crystal, space group, functional, result
SmAuGa₃, "I4mm, No. 107", r²SCAN, unit-cell volume (Z = 2) 195.5 Å³
BeGaAlTe₄, "I-4, No. 82", r2SCAN+rVV10, unit-cell volume 399.3 Å³; number of formula units Z 2
Sb4Si3O12, I-43d, GGA-PBEsol, unit-cell volume 1079 Å³; number of atoms in the cell 76
Hg₅SSe₄, "I-4m2, No. 119", LDA, unit-cell volume 549.1 Å³; number of formula units Z 2
Hf₄Al₂CB, "P-3m1, No. 164", r²SCAN, unit-cell volume 137.5 Å³; number of atoms in the cell 8
CsGeO₆I, "P312, No. 149", PBEsol+D3, unit-cell volume (Z = 1) 151.6 Å³
LaPtSi, "I4₁md, No. 109", r2SCAN+rVV10, unit-cell volume 264.0 Å³; number of atoms in the cell 12
ZrSi₂NbN₄, "Cmmm, No. 65", PET-MAD-S 1.6 (machine-learned potential), unit-cell volume (16 atoms) 171.8 Å³; volume per atom 10.74 Å³